Cu3PS4 (copper(I) tetrathiophosphate) (Pmn2_1), point defect Mg_Cu, site 2a at 0 0.15 0 | r2SCAN with HSE06 band edges | zero-phonon line for hole capture in charge state -1 1.77 eV | Franck–Condon shift for hole capture at charge -1 0.45 eV | average vibrational quantum for hole capture by a center of charge -1 31 meV | lower bound on the Huang–Rhys factor S for hole capture in charge state -1 14.7 | Eem (radiative h⁺ capture, initial charge -1) 1.32 eV
K2V2O5 (C2/m) | r2SCAN+U | hull distance 18 meV/atom | crystal density 3.23 g/cm3